Calculated properties

r2SCAN predicts that KCO2N3 (#14) has a root-mean-square displacement of potassium atoms along a at 298 K of 0.144 Å, a u_rms(K) along b at 298 K of 0.180 Å, a root-mean-square displacement of potassium along the c axis at 298 K of 0.180 Å, a root-mean-square displacement of carbon atoms along a at 298 K of 0.150 Å, a u_rms(C) along b at 298 K of 0.173 Å and a root-mean-square displacement of carbon along the c axis at 298 K of 0.159 Å.

r2SCAN predicts that CoAl2Cr3S8 (#160) has a root-mean-square displacement of sulfur along the c axis at 298 K of 0.078 Å and a u_rms of S perpendicular to c at 298 K of 0.077 Å.

r2SCAN predicts that Y4ZrN5 (#87) has a root-mean-square displacement of yttrium along the c axis at 298 K of 0.054 Å, a u_rms of Y perpendicular to c at 298 K of 0.056 Å, a root-mean-square displacement of zirconium along the c axis at 298 K of 0.078 Å, a u_rms of Zr perpendicular to c at 298 K of 0.057 Å, a root-mean-square displacement of nitrogen along the c axis at 298 K of 0.072 Å and a u_rms of N perpendicular to c at 298 K of 0.067 Å.

r2SCAN predicts that MgZnGeO4 (P4122) has a root-mean-square displacement of magnesium along the c axis at 298 K of 0.069 Å, a u_rms of Mg perpendicular to c at 298 K of 0.068 Å, a root-mean-square displacement of zinc along the c axis at 298 K of 0.071 Å, a u_rms of Zn perpendicular to c at 298 K of 0.069 Å, a root-mean-square displacement of germanium along the c axis at 298 K of 0.056 Å and a u_rms of Ge perpendicular to c at 298 K of 0.055 Å.

r2SCAN+rVV10 gives SrSb (#189) a root-mean-square displacement of strontium along the c axis at 298 K of 0.109 Å, a u_rms of Sr perpendicular to c at 298 K of 0.107 Å, a root-mean-square displacement of antimony along the c axis at 298 K of 0.102 Å and a u_rms of Sb perpendicular to c at 298 K of 0.108 Å.

r2SCAN predicts that Sr2Al6O11 (#58) has a root-mean-square displacement of oxygen atoms along a at 298 K of 0.083 Å, a u_rms(O) along b at 298 K of 0.084 Å and a root-mean-square displacement of oxygen along the c axis at 298 K of 0.083 Å.

r2SCAN predicts that La2GaSbO7 (Imma) has a root-mean-square displacement of antimony atoms along a at 298 K of 0.051 Å, a u_rms(Sb) along b at 298 K of 0.053 Å, a root-mean-square displacement of antimony along the c axis at 298 K of 0.053 Å, a root-mean-square displacement of oxygen atoms along a at 298 K of 0.075 Å, a u_rms(O) along b at 298 K of 0.078 Å and a root-mean-square displacement of oxygen along the c axis at 298 K of 0.076 Å.

r2SCAN+rVV10 gives Y2Te2S (#72) a root-mean-square displacement of sulfur atoms along a at 298 K of 0.089 Å, a u_rms(S) along b at 298 K of 0.157 Å and a root-mean-square displacement of sulfur along the c axis at 298 K of 0.093 Å.

r2SCAN+U gives disodium manganese diphosphate (#2) a root-mean-square displacement of phosphorus atoms along a at 298 K of 0.082 Å, a u_rms(P) along b at 298 K of 0.094 Å, a root-mean-square displacement of phosphorus along the c axis at 298 K of 0.080 Å, a root-mean-square displacement of oxygen atoms along a at 298 K of 0.127 Å, a u_rms(O) along b at 298 K of 0.124 Å and a root-mean-square displacement of oxygen along the c axis at 298 K of 0.127 Å.

r2SCAN+U+rVV10 predicts that Cs4FeO3 (#2) has a root-mean-square displacement of cesium atoms along a at 298 K of 0.150 Å, a u_rms(Cs) along b at 298 K of 0.145 Å, a root-mean-square displacement of cesium along the c axis at 298 K of 0.153 Å, a root-mean-square displacement of iron atoms along a at 298 K of 0.118 Å, a u_rms(Fe) along b at 298 K of 0.122 Å and a root-mean-square displacement of iron along the c axis at 298 K of 0.117 Å.

r2SCAN gives LaCuO3 (#57) a root-mean-square displacement of oxygen atoms along a at 298 K of 0.093 Å, a u_rms(O) along b at 298 K of 0.085 Å and a root-mean-square displacement of oxygen along the c axis at 298 K of 0.074 Å.

r2SCAN+U+rVV10 predicts that Al2VCl8 (#15) has a root-mean-square displacement of chlorine atoms along a at 298 K of 0.163 Å, a u_rms(Cl) along b at 298 K of 0.174 Å and a root-mean-square displacement of chlorine along the c axis at 298 K of 0.146 Å.

r2SCAN predicts that Na5Dy4Si4O16F (#82) has a root-mean-square displacement of oxygen along the c axis at 298 K of 0.090 Å, a u_rms of O perpendicular to c at 298 K of 0.088 Å, a root-mean-square displacement of fluorine along the c axis at 298 K of 0.116 Å and a u_rms of F perpendicular to c at 298 K of 0.092 Å.

r2SCAN predicts that CdGa4P4S (R3m) has a root-mean-square displacement of cadmium along the c axis at 298 K of 0.099 Å, a u_rms of Cd perpendicular to c at 298 K of 0.125 Å, a root-mean-square displacement of gallium along the c axis at 298 K of 0.086 Å, a u_rms of Ga perpendicular to c at 298 K of 0.085 Å, a root-mean-square displacement of phosphorus along the c axis at 298 K of 0.082 Å and a u_rms of P perpendicular to c at 298 K of 0.080 Å.

r2SCAN+U predicts that InMoO4 (#14) has a root-mean-square displacement of indium atoms along a at 298 K of 0.075 Å, a u_rms(In) along b at 298 K of 0.064 Å, a root-mean-square displacement of indium along the c axis at 298 K of 0.069 Å, a root-mean-square displacement of molybdenum atoms along a at 298 K of 0.060 Å, a u_rms(Mo) along b at 298 K of 0.058 Å and a root-mean-square displacement of molybdenum along the c axis at 298 K of 0.058 Å.

r2SCAN predicts that LaIrO3 (#62) has a root-mean-square displacement of oxygen atoms along a at 298 K of 0.086 Å, a u_rms(O) along b at 298 K of 0.085 Å and a root-mean-square displacement of oxygen along the c axis at 298 K of 0.083 Å.

r2SCAN predicts that SrRh2B2 (Fddd) has a root-mean-square displacement of boron atoms along a at 298 K of 0.090 Å, a u_rms(B) along b at 298 K of 0.077 Å and a root-mean-square displacement of boron along the c axis at 298 K of 0.077 Å.

r2SCAN+rVV10 predicts that CsDyS2 (#194) has a root-mean-square displacement of cesium along the c axis at 298 K of 0.110 Å, a u_rms of Cs perpendicular to c at 298 K of 0.123 Å, a root-mean-square displacement of dysprosium along the c axis at 298 K of 0.091 Å, a u_rms of Dy perpendicular to c at 298 K of 0.083 Å, a root-mean-square displacement of sulfur along the c axis at 298 K of 0.092 Å and a u_rms of S perpendicular to c at 298 K of 0.092 Å.

r2SCAN predicts that RuP2O7 (#2) has a root-mean-square displacement of ruthenium atoms along a at 298 K of 0.058 Å, a u_rms(Ru) along b at 298 K of 0.061 Å, a root-mean-square displacement of ruthenium along the c axis at 298 K of 0.062 Å, a root-mean-square displacement of phosphorus atoms along a at 298 K of 0.066 Å, a u_rms(P) along b at 298 K of 0.071 Å and a root-mean-square displacement of phosphorus along the c axis at 298 K of 0.071 Å.

r2SCAN predicts that BaSrZnN2 (#107) has a root-mean-square displacement of barium along the c axis at 298 K of 0.099 Å, a u_rms of Ba perpendicular to c at 298 K of 0.090 Å, a root-mean-square displacement of strontium along the c axis at 298 K of 0.094 Å, a u_rms of Sr perpendicular to c at 298 K of 0.109 Å, a root-mean-square displacement of zinc along the c axis at 298 K of 0.092 Å and a u_rms of Zn perpendicular to c at 298 K of 0.101 Å.

r2SCAN gives AgIrTeO6 (#163) a root-mean-square displacement of oxygen along the c axis at 298 K of 0.106 Å and a u_rms of O perpendicular to c at 298 K of 0.093 Å.

r2SCAN predicts that Ca2MgF6 (#136) has a root-mean-square displacement of calcium along the c axis at 298 K of 0.082 Å, a u_rms of Ca perpendicular to c at 298 K of 0.109 Å, a root-mean-square displacement of magnesium along the c axis at 298 K of 0.080 Å, a u_rms of Mg perpendicular to c at 298 K of 0.092 Å, a root-mean-square displacement of fluorine along the c axis at 298 K of 0.107 Å and a u_rms of F perpendicular to c at 298 K of 0.130 Å.

r2SCAN predicts that Zn3FeCr8S16 (#160) has a root-mean-square displacement of sulfur along the c axis at 298 K of 0.078 Å and a u_rms of S perpendicular to c at 298 K of 0.078 Å.

r2SCAN+U predicts that ferrous dithionate (#2) has a root-mean-square displacement of oxygen atoms along a at 298 K of 0.132 Å, a u_rms(O) along b at 298 K of 0.128 Å and a root-mean-square displacement of oxygen along the c axis at 298 K of 0.131 Å.

r2SCAN gives LaRh2Si2 (I4/mmm) a root-mean-square displacement of lanthanum along the c axis at 298 K of 0.072 Å, a u_rms of La perpendicular to c at 298 K of 0.071 Å, a root-mean-square displacement of rhodium along the c axis at 298 K of 0.071 Å, a u_rms of Rh perpendicular to c at 298 K of 0.058 Å, a root-mean-square displacement of silicon along the c axis at 298 K of 0.085 Å and a u_rms of Si perpendicular to c at 298 K of 0.067 Å.

r2SCAN gives Ba3V2O3S4 (#173) a root-mean-square displacement of barium along the c axis at 298 K of 0.119 Å, a u_rms of Ba perpendicular to c at 298 K of 0.110 Å, a root-mean-square displacement of vanadium along the c axis at 298 K of 0.088 Å, a u_rms of V perpendicular to c at 298 K of 0.095 Å, a root-mean-square displacement of oxygen along the c axis at 298 K of 0.128 Å and a u_rms of O perpendicular to c at 298 K of 0.116 Å.

r2SCAN+rVV10 predicts that CsHg2Br5 (#11) has a root-mean-square displacement of cesium atoms along a at 298 K of 0.231 Å, a u_rms(Cs) along b at 298 K of 0.179 Å, a root-mean-square displacement of cesium along the c axis at 298 K of 0.185 Å, a root-mean-square displacement of mercury atoms along a at 298 K of 0.173 Å, a u_rms(Hg) along b at 298 K of 0.239 Å and a root-mean-square displacement of mercury along the c axis at 298 K of 0.228 Å.

r2SCAN predicts that AlP (P42/mnm) has a root-mean-square displacement of aluminum along the c axis at 298 K of 0.085 Å, a u_rms of Al perpendicular to c at 298 K of 0.092 Å, a root-mean-square displacement of phosphorus along the c axis at 298 K of 0.083 Å and a u_rms of P perpendicular to c at 298 K of 0.088 Å.

r2SCAN predicts that silver aluminium diselenide (#156) has a root-mean-square displacement of silver along the c axis at 298 K of 0.099 Å, a u_rms of Ag perpendicular to c at 298 K of 0.375 Å, a root-mean-square displacement of aluminum along the c axis at 298 K of 0.129 Å, a u_rms of Al perpendicular to c at 298 K of 0.107 Å, a root-mean-square displacement of selenium along the c axis at 298 K of 0.105 Å and a u_rms of Se perpendicular to c at 298 K of 0.096 Å.

r2SCAN+rVV10 gives calcium borohydride diammoniate (#60) a root-mean-square displacement of nitrogen atoms along a at 298 K of 0.166 Å, a u_rms(N) along b at 298 K of 0.176 Å, a root-mean-square displacement of nitrogen along the c axis at 298 K of 0.149 Å, a root-mean-square displacement of hydrogen atoms along a at 298 K of 0.256 Å, a u_rms(H) along b at 298 K of 0.268 Å and a root-mean-square displacement of hydrogen along the c axis at 298 K of 0.247 Å.

r2SCAN gives Cu2CdSiSe4 (#31) a root-mean-square displacement of silicon atoms along a at 298 K of 0.094 Å, a u_rms(Si) along b at 298 K of 0.094 Å, a root-mean-square displacement of silicon along the c axis at 298 K of 0.091 Å, a root-mean-square displacement of selenium atoms along a at 298 K of 0.105 Å, a u_rms(Se) along b at 298 K of 0.105 Å and a root-mean-square displacement of selenium along the c axis at 298 K of 0.100 Å.

r2SCAN predicts that Y4N2Se2S (#12) has a root-mean-square displacement of selenium atoms along a at 298 K of 0.082 Å, a u_rms(Se) along b at 298 K of 0.077 Å, a root-mean-square displacement of selenium along the c axis at 298 K of 0.089 Å, a root-mean-square displacement of sulfur atoms along a at 298 K of 0.086 Å, a u_rms(S) along b at 298 K of 0.075 Å and a root-mean-square displacement of sulfur along the c axis at 298 K of 0.075 Å.